Cs1 La2 O4 Rb1 (P-6m2, #187), under uniaxial strain of -1% in the [1-100] direction by DFT (r2SCAN) => optical absorption threshold at 10 per micron 4.636 eV, reflectivity at 589 nm 11.17 %, refractive index at a wavelength of 589 nm 2.004, optical extinction coefficient at a wavelength of 589 nm 0.000, refractive index at a wavelength of 193 nm 2.262, optical extinction coefficient at a wavelength of 193 nm 0.830
Pb3Cl2Br4 (P-3m1) by DFT (LDA) => optical absorption threshold at 10 per micron 3.353 eV, reflectivity at 589 nm 19.63 %, refractive index at a wavelength of 589 nm 2.591, optical extinction coefficient at a wavelength of 589 nm 0.000, refractive index at a wavelength of 193 nm 0.769, optical extinction coefficient at a wavelength of 193 nm 1.868
Lu2ScAuO6 (P-1) by DFT (PBEsol) => optical absorption threshold at 10 per micron 2.603 eV, reflectivity at 589 nm 21.78 %, refractive index at a wavelength of 589 nm 2.748, optical extinction coefficient at a wavelength of 589 nm 0.069, refractive index at a wavelength of 193 nm 2.320, optical extinction coefficient at a wavelength of 193 nm 1.388
Cu2 F8 Mg1 (I422, #97) by DFT (r2SCAN) => optical absorption threshold at 10 per micron 1.823 eV, reflectivity at 589 nm 14.99 %, refractive index at a wavelength of 589 nm 2.039, optical extinction coefficient at a wavelength of 589 nm 0.599, refractive index at a wavelength of 193 nm 0.862, optical extinction coefficient at a wavelength of 193 nm 0.070
As1 Rh1 S1 (Pmn21, #31), cell parameters taken from CoAsS by DFT (r2SCAN) => optical absorption threshold at 10 per micron 1.731 eV, reflectivity at 589 nm 43.50 %, refractive index at a wavelength of 589 nm 4.643, optical extinction coefficient at a wavelength of 589 nm 1.012, refractive index at a wavelength of 193 nm 2.139, optical extinction coefficient at a wavelength of 193 nm 2.301
Nb2 O8 Sr3 (R-3m, #166) by GW (G0W0@HSE06) => optical absorption threshold at 10 per micron 7.061 eV, reflectivity at 589 nm 9.243 %, refractive index at a wavelength of 589 nm 1.874, optical extinction coefficient at a wavelength of 589 nm 0.000, refractive index at a wavelength of 193 nm 2.354, optical extinction coefficient at a wavelength of 193 nm 0.000
silver tetracyanoborate (P-43m, #215) by r2SCAN+D4 => optical absorption threshold at 10 per micron 4.554 eV, reflectivity at 589 nm 6.731 %, refractive index at a wavelength of 589 nm 1.701, optical extinction coefficient at a wavelength of 589 nm 0.000, refractive index at a wavelength of 193 nm 1.564, optical extinction coefficient at a wavelength of 193 nm 0.006